{"formula": "Rb3KZn2Pb2", "sg": "Pm", "xc": "r²SCAN", "volume of the conventional unit cell [Å³]": 316.4, "number of atoms in the cell": 8}
{"formula": "TiSi3O8", "sg": "C2/m", "xc": "GGA-PBE", "volume of the conventional unit cell [Å³]": 208.3, "number of formula units Z": 2}